Computed values

| formula | symmetry | system | method | remark | lattice thermal conductivity κ_L of an individual 100 nm crystallite along the a axis [W/m-K] | lattice thermal conductivity along the b axis within a single 100 nm grain [W/m-K] | lattice contribution to the thermal conductivity along c within one grain of size 100 nm [W/m-K] |
|---|---|---|---|---|---|---|---|
| CuCoGeS4 | No. 74 | at 300 kelvin | DFT (r2SCAN) | - | 5.7 | 5.3 | 5.2 |
| Rb2TeSe2 | No. 36 | at 300 kelvin | r2SCAN+rVV10 | - | 0.64 | 0.41 | 0.62 |
| chromium orthoborate | No. 167 | at 300 kelvin | r2SCAN+U | - | 27 | 27 | 26 |
| Na4CdP2 | No. 166 | at 300 kelvin | r2SCAN+rVV10 | - | 2.0 | 2.0 | 1.6 |
| fairfieldite (Ca2Mn(PO4)2·2H2O) | - | at 300 kelvin | r2SCAN+U | - | 3.2 | 2.8 | 2.5 |
| molybdenum oxide trifluoride | No. 8 | at 300 kelvin | r2SCAN+U+rVV10 | - | 4.9 | 1.1 | 5.4 |
| La2SiO4Te | No. 57 | at 600 kelvin | DFT (r2SCAN) | - | 1.3 | 1.4 | 1.1 |
| IrSbP | No. 14 | at 600 kelvin | DFT (r2SCAN) | - | 8.0 | 9.1 | 8.6 |
| CrRhBr6 | No. 5 | at 600 kelvin | r2SCAN+U+rVV10 | - | 2.2 | 2.1 | 0.54 |
| LiTaO2 | No. 194 | at 300 kelvin | DFT (r2SCAN) | - | 25 | 25 | 2.9 |
| CaY2ZrO6 | No. 146 | at 600 kelvin | DFT (r2SCAN) | - | 3.4 | 3.4 | 2.9 |
| BaMoO3(SeO3) | No. 14 | at 300 kelvin | DFT (r2SCAN) | - | 0.70 | 1.2 | 0.99 |
| inverse spinel copper(II) gallate | No. 74 | at 300 kelvin | DFT (r2SCAN) | - | 11 | 13 | 7.0 |
| YMoN3 | P21/m | at 300 K | DFT (r2SCAN) | - | 6.3 | 14 | 5.0 |
| LaCuO3 | No. 57 | at 300 kelvin | DFT (r2SCAN) | - | 4.1 | 4.2 | 6.8 |
| DyMoB4 | No. 55 | at 600 kelvin | DFT (r2SCAN) | - | 6.8 | 6.1 | 7.0 |
| LiGaGeO4 | No. 148 | at 600 kelvin | DFT (r2SCAN) | - | 2.2 | 2.2 | 3.0 |
| potassium tetratitanate | No. 12 | at 300 kelvin | DFT (r2SCAN) | - | 0.98 | 3.9 | 2.0 |
| ordered Mg0.5Cd0.5S | No. 141 | at 300 kelvin | DFT (r2SCAN) | - | 2.3 | 2.3 | 1.6 |
| BeGeAsP | No. 24 | at 600 kelvin | DFT (r2SCAN) | - | 8.7 | 8.7 | 7.4 |
| CuGeS3 | No. 11 | at 600 kelvin | r2SCAN+rVV10 | metallic, and in good metals electrons carry most of the heat; the lattice part leaves out scattering by electrons, so may be too high | 1.8 | 4.9 | 0.35 |
| schafarzikite-type zinc antimonite | - | at 300 kelvin | DFT (r2SCAN) | - | 1.4 | 1.4 | 2.4 |
| Sc(TeO3)F | No. 52 | at 300 kelvin | DFT (r2SCAN) | - | 2.4 | 1.5 | 2.5 |
| Mg2Ta2O7 | No. 2 | at 600 kelvin | DFT (r2SCAN) | - | 2.0 | 2.2 | 2.1 |